Calculated properties

SnPt3Sr2 (R-3m)
functional: DFT-PBEsol
unit cell volume (hexagonal axes): 375.2 Å³
number of formula units Z: 3
volume per atom: 20.84 Å³

Hf2ZnN3 (R3m)
functional: DFT-PBEsol
unit cell volume (hexagonal axes, 18 atoms): 211.3 Å³

Al4IrRh3 (P4/mmm)
functional: AM05
unit cell volume: 105.2 Å³
number of formula units Z: 1

Sc3SbSe2 (C2/c)
functional: r²SCAN+rVV10
unit cell volume (24 atoms): 523.2 Å³